Computed values

formula; space group; case; functional; result
HfVS2Se2; P-3m1; -; r2SCAN+rVV10; "electronic DOS in a window of about ±0.2 eV centered on the Fermi energy 0.276 states/eV per atom; spin polarisation near the Fermi level 84.24 %; G_Hill 16.75 GPa; VRH Young's modulus 43.58 GPa; elastic stiffness constant C11 93.44 GPa; elastic stiffness constant C12 63.22 GPa"
CGaNbTi; Pm; -; MVS; electronic DOS in a window of about ±0.2 eV centered on the Fermi energy 0.408 states/eV per atom
Au3CdSc4; R-3m; under 3 GPa; r2SCAN; electronic DOS in a window of about ±0.2 eV centered on the Fermi energy 0.708 states/eV per atom
Co3Pt2; R-3m; -; HSE06; "electronic DOS in a window of about ±0.2 eV centered on the Fermi energy 0.517 states/eV per atom; spin polarisation near the Fermi level -52.01 %; maximum atom-resolved spin moment 2.316 μ_B"
Pd7Rh2; Fmmm; -; OFR2; "electronic DOS in a window of about ±0.2 eV centered on the Fermi energy 1.720 states/eV per atom; spin polarisation near the Fermi level -13.54 %; maximum atom-resolved spin moment 0.833 μ_B"
BaCu2Sb2; P4/nmm; -; LDA (VWN); electronic DOS in a window of about ±0.2 eV centered on the Fermi energy 0.352 states/eV per atom
N4YZr3; Pm-3m; -; OFR2; electronic DOS in a window of about ±0.2 eV centered on the Fermi energy 0.287 states/eV per atom
Mo3Rh; Immm; -; SG4; "electronic DOS in a window of about ±0.2 eV centered on the Fermi energy 0.986 states/eV per atom; average band velocity magnitude at EF 3.668 10⁵ m/s"